First-principles data

V2MoCr (F-43m) / PET-OMat-S (machine-learned potential) / unit cell volume: 215.4 Å³ / number of formula units Z: 4
InAs (P4₂/mnm) / DFT (r2SCAN) / volume of the unit cell: 240.3 Å³ / number of formula units Z: 4
Ba₂SnSiGe₂ (Pc) / PET-OMat-S (machine-learned potential) / cell volume V: 360.6 Å³ / number of atoms in the cell: 12
Ba₇Sc(BO₃)₆ (R-3) / DFT (r2SCAN) / conventional cell volume (hexagonal axes): 1444 Å³ / number of atoms in the cell: 96 / volume per atom: 15.04 Å³
Ti₅TaAl₂C₄ (P3m1) / DFT-PBEsol / unit cell volume: 150.4 Å³ / number of formula units Z: 1 / volume per atom: 12.53 Å³
Mg₂Zn₃Al (R-3m) / r2SCAN+D3(BJ) / unit cell volume (hexagonal axes, Z = 3): 293.1 Å³
InGa₅PAs₅ (P3m1) / DFT-PBEsol / conventional cell volume (Z = 1): 277.0 Å³
BaPb₄TeS₄ (Imm2) / PET-OMat-S (machine-learned potential) / volume of the conventional unit cell: 602.1 Å³ / number of formula units Z: 2
Tl₃TcF₇ (Cm) / r2SCAN+rVV10 / cell volume V (Z = 2): 414.0 Å³
KOsF₆ (R-3m) / SevenNet-0 (machine-learned potential) / conventional cell volume (hexagonal axes): 392.2 Å³ / number of formula units Z: 3
CdHg₃Te₄ (Amm2) / hybrid DFT (HSE06) / cell volume V: 563.3 Å³ / number of formula units Z: 2
K₃Pm₂TmSe₆ (C2/m) / r2SCAN+rVV10 / unit-cell volume: 701.8 Å³ / number of atoms in the cell: 24